Computed values

- orthorhombic Cs2Li2RhO4 [#71], +3% biaxial strain parallel to (001), zero out-of-plane strain: r²SCAN mean distance to the nearest neighbour 2.200 Å, shortest distance from Cs to its first shell of neighbours 3.190 Å, longest distance from Cs to its first shell of neighbours 3.719 Å
- tetragonal V5Cr4Ni [#123], (101) surface, 8.5 Å thick: r²SCAN mean distance to the nearest neighbour 2.355 Å, distance between the film's outermost nuclei 7.576 Å, shortest distance between two atoms 2.217 Å
- orthorhombic Hf3Rh2CuGaAl2 [#38], (010) surface, 18.5 Å thick: r²SCAN mean distance to the nearest neighbour 2.611 Å, distance between the film's outermost nuclei 16.98 Å, shortest distance between two atoms 2.492 Å
- B11 TiAg, +2.4% strain along [110], no Poisson relaxation: r²SCAN mean distance to the nearest neighbour 2.852 Å, shortest distance from Ti to its first shell of neighbours 2.785 Å, longest distance from Ti to its first shell of neighbours 2.965 Å
- orthorhombic Pb2CdSeTe2 [#44], (010) surface, 9.3 Å thick: r²SCAN mean distance to the nearest neighbour 2.965 Å, distance between the film's outermost nuclei 6.685 Å, shortest distance between two atoms 2.913 Å
- monoclinic SnHg5S3TeSe2 [#8], in the SnPb5S3TeSe2 lattice: r²SCAN mean distance to the nearest neighbour 2.563 Å, mean distance from the Hg site to its 6 nearest neighbours 3.110 Å
- orthorhombic BaSrMgAs2 [#36], (100) surface, 9.0 Å thick: HSE mean distance to the nearest neighbour 2.815 Å, distance between the film's outermost nuclei 6.973 Å, shortest distance between two atoms 2.566 Å
- hexagonal Mg4In3 [#176], (0001) surface, 7.9 Å thick: r²SCAN mean distance to the nearest neighbour 3.058 Å, distance between the film's outermost nuclei 5.380 Å, shortest distance between two atoms 3.024 Å
- trigonal AlBN2 [#156], +2.25% [11-20]/[1-100] shear strain: GGA-PBEsol mean distance to the nearest neighbour 1.634 Å, shortest distance from B to its first shell of neighbours 1.517 Å, longest distance from B to its first shell of neighbours 1.517 Å
- trigonal ordered Hg0.25Zn0.75Se [#156], in the HgZn3S4 lattice: r²SCAN mean distance to the nearest neighbour 2.359 Å, mean distance from the Se site to its 4 nearest neighbours 2.396 Å
- cubic Y2AuMg [#225], +2% biaxial strain parallel to (111), zero out-of-plane strain: r²SCAN mean distance to the nearest neighbour 3.170 Å, shortest distance from Au to its first shell of neighbours 3.163 Å, longest distance from Au to its first shell of neighbours 3.239 Å
- monoclinic Ba3Sr3Ir3Al2Ga [#8], +1.6% strain along [010], no Poisson relaxation: r²SCAN mean distance to the nearest neighbour 2.895 Å, shortest distance from Al to its first shell of neighbours 2.497 Å, longest distance from Al to its first shell of neighbours 2.511 Å